| Crystal | Space group | Theory | Total magnetic moment [μB/formula unit] |
|---|---|---|---|
| TlLaO2 | R-3m | r2SCANh | 0.00 |
| cubic Ce3HgO | Pm-3m, #221 | r2SCAN+rVV10 | 0.00 |
| LiAlTiSe4 | I-4 | HSEsol | 0.00 |
| monoclinic SbO2F | C2/c, #15 | r2SCAN+rVV10 | 0.00 |